Calculated properties

MACE-MPA-0 (machine-learned potential) gives InGa3N4 [P1] a volume of the unit cell of 101.1 Å³ and a number of atoms in the cell of 8. DFT (PBEsol) predicts that Pb₆S₅Se [No. 12] has a volume of the unit cell (24 atoms) of 627.9 Å³. DFT (r2SCAN) predicts that Zn₃GaN₃ [No. 14] has a volume of the unit cell of 325.6 Å³ and a number of atoms in the cell of 28. LAK predicts that AlN (aluminum nitride) [No. 225] has a volume of the unit cell of 65.84 Å³ and a number of atoms in the cell of 8. MACE-MPA-0 (machine-learned potential) gives rhombohedral perovskite lanthanum cobaltite a volume of the unit cell (hexagonal axes, Z = 6) of 359.0 Å³ and a volume per atom of 11.97 Å³. r2SCAN+rVV10 gives HfCu₂ [No. 191] a volume of the unit cell (Z = 1) of 43.79 Å³. HISS gives Ta₂NbC₂Si [No. 107] a volume of the unit cell (Z = 2) of 165.8 Å³ and a volume per atom of 13.81 Å³. DFT (r2SCAN) predicts that Ca₂Ag₂Au₁₅ [No. 166] has a volume of the unit cell (hexagonal axes, 57 atoms) of 1116 Å³ and a volume per atom of 19.58 Å³. MACE-MPA-0 (machine-learned potential) predicts that A15 Ti3Ir [Pm-3n] has a volume of the unit cell (Z = 2) of 122.9 Å³. OFR2 gives La2Hf2O5Se2 [I4/mmm] a volume of the unit cell of 397.7 Å³, a number of formula units Z of 2 and a volume per atom of 18.08 Å³. DFT (r2SCAN) predicts that Mg₁₁Zn₄CrS₁₆ [No. 139] has a volume of the unit cell of 1101 Å³ and a number of atoms in the cell of 64. hybrid DFT (HSE06) gives neodymium aluminate perovskite [No. 167] a volume of the unit cell (hexagonal axes) of 316.5 Å³ and a number of atoms in the cell of 30. SOGGA predicts that RuNiPtTi [F-43m] has a volume of the unit cell of 216.6 Å³ and a number of formula units Z of 4. DFT (r2SCAN) gives BaLa2O2 [I4/mmm] a volume of the unit cell (Z = 2) of 347.3 Å³. DFT (LDA) predicts that TiCrO3 [R3c] has a volume of the unit cell (hexagonal axes, 30 atoms) of 282.1 Å³. MACE-MPA-0 (machine-learned potential) gives CrRh [No. 221] a volume of the unit cell (Z = 1) of 28.16 Å³. r2SCAN+rVV10 gives Cs₂HfClBr₅ [No. 107] a volume of the unit cell of 613.7 Å³ and a number of atoms in the cell of 18. DFT (r2SCAN) predicts that TaCoP2 [Pnma] has a volume of the unit cell of 214.1 Å³ and a number of atoms in the cell of 16. DFT (PBEsol) predicts that B₃As₂Sb [No. 156] has a volume of the unit cell (6 atoms) of 90.40 Å³. r2SCAN+U predicts that VO(PO4) [P4/n] has a volume of the unit cell of 159.5 Å³ and a number of atoms in the cell of 14. r2SCAN+rVV10 predicts that Hg₂CdSe₂S [No. 36] has a volume of the unit cell of 663.1 Å³ and a number of atoms in the cell of 24. vdW-DF-cx predicts that ScO(OH) (scandium oxyhydroxide) [No. 166] has a volume of the unit cell (hexagonal axes) of 230.2 Å³, a number of formula units Z of 6 and a volume per atom of 9.590 Å³. MACE-MPA-0 (machine-learned potential) gives In₃GaSbP₃ [No. 160] a volume of the unit cell (hexagonal axes) of 655.6 Å³ and a number of atoms in the cell of 24. optB88-vdW gives Ta2Al3Sn [Fmmm] a volume of the unit cell of 533.2 Å³ and a number of atoms in the cell of 24. PET-OMat-S (machine-learned potential) gives TaW₂ [No. 67] a volume of the unit cell of 201.4 Å³, a number of formula units Z of 4 and a volume per atom of 16.78 Å³. DFT (r2SCAN) gives InAlSe₂ [No. 140] a volume of the unit cell of 411.6 Å³, a number of formula units Z of 4 and a volume per atom of 25.73 Å³. DFT (PBEsol) gives Cd8TeS3Se4 [R3m] a volume of the unit cell (hexagonal axes) of 1325 Å³ and a number of formula units Z of 3. PET-OMAD-S (machine-learned potential) gives CdGa₄Bi₄Se [No. 160] a volume of the unit cell (hexagonal axes, Z = 3) of 929.4 Å³. DFT (r2SCAN) gives ZrFe4Si2 [Pnnm] a volume of the unit cell (14 atoms) of 188.0 Å³ and a volume per atom of 13.43 Å³. PET-OMAD-S (machine-learned potential) predicts that Cd₂PCl [No. 166] has a volume of the unit cell (hexagonal axes, 12 atoms) of 260.1 Å³. WC gives Sb2TlP3 [P-6m2] a volume of the unit cell (Z = 1) of 168.3 Å³. hybrid DFT (HSE06) gives PbZn₄S₄Te [No. 160] a volume of the unit cell (hexagonal axes) of 726.6 Å³ and a number of formula units Z of 3.